Q: What does DFT-LDA give for α-W?
A: The N(E) within ~0.4 eV of E_F is 0.508 states/eV per atom.